Computed values

formula  space group  system  method  remark  result
CaCrFeP₂  I4̄m2  -  DFT-r2SCAN  -  elastic stiffness constant C11 178 GPa; elastic stiffness constant C12 15.6 GPa; elastic stiffness constant C13 33.3 GPa; elastic stiffness constant C33 64.2 GPa; elastic stiffness constant C44 41.8 GPa; elastic stiffness constant C66 55.6 GPa
rutile GeO₂  -  silicon–vacancy complex (Si(Ge)–V(Ge))  DFT-HSE06  Si_Ge–v_Ge(+2) can rearrange into a lower defect; the host may rearrange around Si_Ge–v_Ge(0); Si_Ge–v_Ge can rearrange into a lower defect  trap level E_t − E_v (+2/0) 0.11 eV; trap depth E_c − E_t (+2/0) 3.63 eV
ScRu2Al  P4/mmm  (100) surface, ending in ScRu over RuAl  DFT-r2SCAN  -  electron work function 4.26 eV
LaAg₂Al₂  I4/mmm  -  vdW-DF3-opt2  -  lowest optical phonon frequency at Γ (imaginary shown as negative) 57.52 cm^-1
Y₈SiP₃Se₄  R3̄m  -  DFT-r2SCAN  -  incompressibility 82 GPa
ZrAuZn₃  P2₁/m  -  DFT-r2SCAN  -  computed electronic band gap E_g with SOC included 0.00 eV
Y₅SbTe₄  I4/mmm  -  r²SCAN+rVV10  -  ρ × λ (worst axis) 68.0 ×10⁻¹⁶ Ω m²
In₅S₅Cl(101)  P2₁/m  -  DFT-r2SCAN  -  valence band maximum below the vacuum level 5.65 eV
RbSmSe₂(101̄4)/hexagonal MoTe₂(0001)  -  -  r²SCAN+rVV10  -  work of separation W_sep 0.32 J/m²; minimum atom–atom distance between film and substrate 3.71 Å; dipole-induced potential shift at the interface -0.27 eV
Be₂Ge₂As₃P  C2  phosphorus vacancy  DD-RSH-CAM  -  trap level E_t − E_v (+1/0) 0.38 eV; trap depth E_c − E_t (+1/0) 0.96 eV; trap level E_t − E_v (0/-1) 0.76 eV; trap depth E_c − E_t (0/-1) 0.58 eV
La₃Ga₅O₁₂  Ia3̄d  -  DFT-r2SCAN  -  computed bandgap 3.66 eV
ZnSnSb2  I-42d  at 600 K  r²SCAN+rVV10  -  cubic anharmonic force as a percentage of the harmonic force at classical thermal displacements 27; percentage contribution of four-phonon processes to the scattering of heat-carrying phonons 26; Wigner coherence term as a percentage of total κ_L 4